Calculations on CdMn2Br6 (C2/m) with r²SCAN+rVV10 yield a unit cell volume (18 atoms) of 495.3 Å³.

With r²SCAN, we obtain for CuAu2Ag6Sn3 (C2/m) a unit cell volume of 440.8 Å³ and a number of atoms in the cell of 24.